Computed values

[DFT (r2SCAN)] Y4Ru3Pd [P4/mmm]: cell volume = 159.7 Å³, number of atoms in the cell = 8, volume per atom = 19.96 Å³
[DFT (r2SCAN)] K2BaCaH6 [No. 14]: cell volume = 410.8 Å³, number of formula units Z = 2, volume per atom = 20.54 Å³